BiTeCl (P63mc), holes / r2SCAN + spin-orbit coupling (remark: The undoped crystal's own electrons and holes change the coefficient by 10 μV/K or more up to 10¹⁸ per cm³ at 600 K and up to 10¹⁹ at 900 K, and the second set's often at heavier doping and lower temperature too. Those values, of which some even have their sign reversed, hang on the gap, and on giving electrons and holes the same relaxation time. r2SCAN usually makes a gap too narrow. HSE06 gives these bands a gap of 0.78 eV) / Seebeck coefficient at 600 K (doping 1e+18 per cm³): 484 μV/K / Seebeck coefficient at 600 K (doping 1e+19 per cm³): 302 μV/K / Seebeck coefficient at 600 K (doping 1e+20 per cm³): 143 μV/K / Seebeck coefficient at 600 K (doping 1e+21 per cm³): 72 μV/K